Calculated properties

DFT-r2SCAN predicts that InAlPAs (R3m) has a lowest ω_opt(Γ) (< 0 if imaginary) of 65.07 cm⁻¹, an average κL at 300 K of 37.87 W/mK, a κL (⊥ c, 300 K) of 40.19 W/mK, a lattice thermal conductivity parallel to c (300 K) of 33.23 W/mK and an average lattice thermal conductivity of the isotopically pure crystal at 300 K of 37.96 W/mK.
DFT-r2SCAN gives La3Ag2Ga3 (Cmcm) an orbital-resolved DOS at EF for La 5d (eV⁻¹ per La atom) of 0.83, an orbital-resolved DOS at EF for La 4f (eV⁻¹ per La atom) of 0.11, an orbital-resolved DOS at EF for Ag 4d (eV⁻¹ per Ag atom) of 0.075, an orbital-resolved DOS at EF for Ga 4s (eV⁻¹ per Ga atom) of 0.019 and an orbital-resolved DOS at EF for Ga 4p (eV⁻¹ per Ga atom) of 0.72.
Hartree-Fock gives InB3AsSb3 (Amm2) (remark: doubtful) a median photon energy of the optical transitions of 10.46 eV.
r²SCAN+rVV10 gives the (11-3) Sr2Pd2Sb surface (C2/c, #15) an E_vac − EF of 3.2 eV.
r²SCAN+rVV10 predicts that CoIr2S5 (P21/m, #11) has a heat of formation of -0.5 eV/atom.
DFT-r2SCAN predicts that YbCuAl (P-62m, #189) has an ε″ (interband, 0.5 eV) of 81, an ε″ (interband, 0.75 eV) of 76, an ε″ (interband, 1 eV) of 41, an ε″ (interband, 1.25 eV) of 25, an ε″ (interband, 1.5 eV) of 19 and an ε″ (interband, 2 eV) of 15.
r²SCAN+SOC predicts that MgLaAgSi2 (F222) has a theoretical VBM–CBM gap of 0.0 eV.
r²SCAN+rVV10 predicts that HgInSeBr (P3m1, #156) has a theoretical 1L band gap of 2.25 eV and a theoretical smallest direct gap of the isolated layer of 2.40 eV.
r²SCAN+rVV10 gives Al(001) on SnO2(110) (rutile structure) an interfacial spacing d of 1.42 Å.
DFT-r2SCAN gives YRu3Ni2 (P6/mmm, #191) (cell parameters taken from YFe3Ni2) a mean density of states in a window of roughly ±0.2 eV centred on EF of 0.800 states/eV per atom and a maximum atom-resolved spin moment of 0.001 μ_B.
DFT-r2SCAN gives Na2Cu2USe4 (C2/m, #12) a hole effective mass along the b axis of 0.45 m0.
DFT-r2SCAN predicts that Cu11O6 (P21/c) has a largest atom-resolved magnetic moment of 0.56 μ_B, a Js of 0.00 T, a spin polarization ratio at the Fermi energy (absolute value) of 0.00 % and an energy gain of the FM state over the most stable alternative spin configuration of -48 meV per magnetic atom.
DFT-r2SCAN predicts that SnTaV3O12 (R3c, #161) has a ΔE_hull of 0.0 meV per atom, a crystal binding energy relative to isolated atoms of 6.01 eV/atom, a crystallographic density Dx of 3.72 g/cm3 and a DFT+SOC formation energy of -2.514 eV/atom.
HSE06 with spin–orbit coupling predicts that holes in Ba2RhTeO6 (R-3m) has a thermoelectric power (TEP) at 900 K with doping of 1e+18 per cubic centimetre of 569 μV K⁻¹, a thermoelectric power (TEP) at 900 K with doping of 1e+19 per cubic centimetre of 372 μV K⁻¹, a thermoelectric power (TEP) at 900 K with doping of 1e+20 per cubic centimetre of 183 μV K⁻¹ and a thermoelectric power (TEP) at 900 K with doping of 1e+21 per cubic centimetre of 74 μV K⁻¹.
rVV10 predicts that C46H44N6O2 (P-1, #2) has a heat of formation of -0.1 eV/atom.
r²SCAN+rVV10 with HSE06 band edges gives tetragonal YSi2(103) on orthorhombic InS(010) (remark: this method failed a lab check: a barrier's change between two metals on one substrate) a Schottky barrier height for electrons of 0.62 eV and a Schottky barrier height for holes of 1.27 eV.
DFT-r2SCAN predicts that Zr2BeAs (P21/m) has a theoretical VBM–CBM gap of 0.0 eV.
r²SCAN with HSE06 band edges gives an O_S center in Ir2S3 (diiridium trisulfide) (Pbcn, #60) (4c site at fractional coordinates (0, 0.55, 0.25), growth optimized for forming this defect) a ΔEf(q = 0) with the Fermi energy at the VBM of 0.83 eV, a ΔEf(q = -1) with the Fermi energy at the VBM of 2.63 eV and a ΔEf(q = -2) with the Fermi energy at the VBM of 4.65 eV.
DFT-r2SCAN predicts that SrNiPtSi2 (I-4m2, #119) has an orbital-resolved DOS at EF for Sr 4d (eV⁻¹ per Sr atom) of 0.43, an orbital-resolved DOS at EF for Ni 3d (eV⁻¹ per Ni atom) of 0.76, an orbital-resolved DOS at EF for Pt 5d (eV⁻¹ per Pt atom) of 0.41 and an orbital-resolved DOS at EF for Si 3p (eV⁻¹ per Si atom) of 0.42.
DFT-r2SCAN gives Nb2Ga3Al4 (C2/m) a CIELAB lightness L* of 79, a CIELAB a* of -1, a b* coordinate in CIELAB colour space of -1 and a chroma C* of 1.
DFT-r2SCAN gives Tl2ZnCl2F2 (C2/m) a r2SCAN band gap without spin-orbit coupling of 3.90 eV.
DFT-r2SCAN predicts that LaAs5 (P21/m, #11) has a Pugh's ductility index (B/G) of 1.83, a longitudinal elastic wave velocity (vl) of 3.91 km/s, a shear wave velocity of 2.20 km/s, a mean sound speed of 2.45 km/s, a ΘD of 251 K and a theoretical minimum κL of 0.55 W/mK.
DFT-r2SCAN gives LaIn4AgS8 (R3m, #160) a lowest ω_opt(Γ) (< 0 if imaginary) of 31.27 cm⁻¹.
r²SCAN+rVV10 gives a tetragonal Zr3Ge(110)/orthorhombic MoO3(100) stack (remark: this method failed a lab check: work of separation) a separation work of 4.91 J m⁻².
DFT-r2SCAN gives LaMn3Ge2 (P63/mmc, #194) a R(450 nm) of 36 %, a R(550 nm) of 45 %, a R(633 nm) of 42 % and a R(650 nm) of 43 %.
r²SCAN+rVV10 predicts that C12H15ClN4O3 (P-1, #2) has an electric field gradient Vzz at Cl of -2.85 ×10²¹ V/m², an asymmetry parameter of the electric field gradient at Cl of 0.40, a magnitude of the Cl quadrupole coupling constant of 5.63 MHz and a frequency of the uppermost Cl NQR line of 2.89 MHz.
HSE06 with spin–orbit coupling gives conduction-band electrons in monoclinic germanium monoarsenide a thermoelectric power (TEP) at 600 K with doping of 1e+18 per cubic centimetre of -571 μV K⁻¹, a thermoelectric power (TEP) at 600 K with doping of 1e+19 per cubic centimetre of -383 μV K⁻¹, a thermoelectric power (TEP) at 600 K with doping of 1e+20 per cubic centimetre of -222 μV K⁻¹ and a thermoelectric power (TEP) at 600 K with doping of 1e+21 per cubic centimetre of -93 μV K⁻¹.
r²SCAN+rVV10 gives TaIrSe4 (Pmn21, #31) a volume per atom of 22 Å^3/atom.
r²SCAN+U predicts that YCr2MoO6 (R3) has an effective density of states in the valence band at 300 K of 6.7e+20 cm⁻³, an E(VB) − E(VB−1) in the spin channel of the valence-band maximum of 0.07 eV and an absolute energy difference between the majority- and minority-spin VBMs of 0.42 eV.
r²SCAN+rVV10 gives TlAuBr3 (Cmc21, #36) an orbital-resolved DOS at EF for Tl 6s (eV⁻¹ per Tl atom) of 0.002, an orbital-resolved DOS at EF for Tl 6p (eV⁻¹ per Tl atom) of 0.004, an orbital-resolved DOS at EF for Au 5d (eV⁻¹ per Au atom) of 0.16 and an orbital-resolved DOS at EF for Br 4p (eV⁻¹ per Br atom) of 0.11.
DFT-r2SCAN predicts that ZrTi2PdO (I4/mcm, #140) has a C11 of 275 GPa, a C12 of 140 GPa, a C13 of 111 GPa, a C33 of 278 GPa, a C44 of 44.5 GPa and a C66 of 87.7 GPa.
DFT-r2SCAN gives BeCO3 (beryllium carbonate) (R-3c, #167) a volume per atom of 7 Å^3/atom.